Simulation summary

MACE-MPA-0 (machine-learned potential) predicts that La2Cr4Si3GeC2 [I4mm] has a volume of the conventional unit cell of 356.9 Å³ and a number of formula units Z of 2.

r2SCAN+rVV10 predicts that K3NaSn3Se8 [P4/nbm] has a unit-cell volume (30 atoms) of 899.7 Å³ and a volume per atom of 29.99 Å³.

hybrid DFT (HSE06) predicts that AlCdSbTe [R3m] has a conventional cell volume (hexagonal axes) of 383.6 Å³ and a number of atoms in the cell of 12.

DFT-PBEsol gives Ti7Ni6 [R-3m] a cell volume V (hexagonal axes, 39 atoms) of 514.7 Å³.

r2SCAN+rVV10 gives KMn2PSe [Cmcm] a volume of the conventional unit cell of 451.2 Å³ and a number of formula units Z of 4.

DFT-PBEsol gives AgFeO2 [C2/m] a volume of the unit cell of 88.67 Å³ and a number of atoms in the cell of 8.

PET-OMat-S (machine-learned potential) predicts that Mo7N8W [P3m1] has a volume of the unit cell of 162.0 Å³, a number of formula units Z of 1 and a volume per atom of 10.12 Å³.

hybrid DFT (HSE06) predicts that Ba3Ca4O24Re8Sr [P1] has a unit-cell volume of 748.0 Å³ and a number of atoms in the cell of 40.

r2SCAN+D4 gives Bi3SbSe3Te3 [R3m] a unit-cell volume (hexagonal axes) of 947.0 Å³ and a number of atoms in the cell of 30.

PET-OMAD-S+D3(BJ) (machine-learned potential) predicts that Ba4BrCl3Se2 [Cm] has a conventional cell volume of 648.7 Å³, a number of atoms in the cell of 20 and a volume per atom of 32.43 Å³.

hybrid DFT (HSE06) predicts that NbO5Ta [Pnma] has a unit cell volume (Z = 4) of 496.7 Å³.

DFT-PBEsol predicts that CoGe4Pt7 [Pm] has a conventional cell volume (Z = 1) of 176.3 Å³.

DFT-PBEsol gives BiBrSr2 [R-3m] a cell volume V (hexagonal axes, 12 atoms) of 435.2 Å³.

DFT (r2SCAN) gives K4CuCl5 [C2/m] a cell volume V of 607.2 Å³ and a number of atoms in the cell of 20.

r2SCAN+rVV10 gives Bi3Rh [Pnma] a volume of the unit cell of 431.0 Å³ and a number of formula units Z of 4.

DFT (LDA) predicts that AlGa3N4 [P3m1] has a unit cell volume of 87.10 Å³ and a number of formula units Z of 1.